First-principles data

the (01$\bar{1}$) Cs2 N4 Ni1 O12 surface (space group P$\bar{1}$, No. 2) (O-terminated, with O and 2 Cs beneath) was studied in r2SCAN+U, where its local moment on the nickel atoms nearest the surface equals 1.68 Bohr magnetons.

The (010) surface of Fe3Co (space group Cmcm) (ending in Fe3Co over Fe3Co) was studied in r2SCAN meta-GGA, where its local moment on the iron atoms nearest the surface equals 3.01 Bohr magnetons and its local moment on the cobalt atoms nearest the surface equals 1.96 Bohr magnetons.

the (100) cubic double perovskite NaBa$_2$OsO$_6$ surface (terminated by half a plane of Ba, with O beneath) was studied in r2SCAN meta-GGA, where its local moment on the osmium atoms nearest the surface equals 0.38 Bohr magnetons.

the (001) Al2 Mn1 Te4 surface (space group I$\bar{4}$2m, No. 121) (terminated by half a plane of Mn, with 2 Te beneath) was studied in r2SCAN+rVV10, where its local moment on the manganese atoms nearest the surface equals 4.15 Bohr magnetons.

the (10$\bar{1}$1) Cr1 O6 Sc1 Sr3 surface (space group R$\bar{3}$c, No. 167) (terminated by half a plane of Cr, with O beneath) was studied in r2SCAN+U, where its local moment on the chromium atoms nearest the surface equals 2.04 Bohr magnetons.

the (100) Cu1 Ir2 O6 surface (space group P4$_2$/mnm, No. 136) (terminated by 3 O, with CuIr$_2$ beneath) was studied in r2SCAN meta-GGA, where its local moment on the copper atoms nearest the surface equals 0.57 Bohr magnetons.

the (10$\bar{1}$1) Ni5 Y1 surface (space group P6/mmm, No. 191) (terminated by half a plane of Ni, with Ni and YNi$_2$ beneath) was studied in r2SCAN meta-GGA, where its local moment on the nickel atoms nearest the surface equals 0.74 Bohr magnetons.

the (11$\bar{2}$) Co2 Pt1 surface (space group C2/m, No. 12) (Co2 Pt1-terminated, with Co2 Pt1 beneath) was studied in r2SCAN meta-GGA, where its local moment on the platinum atoms nearest the surface equals 0.35 Bohr magnetons and its local moment on the cobalt atoms nearest the surface equals 2.14 Bohr magnetons.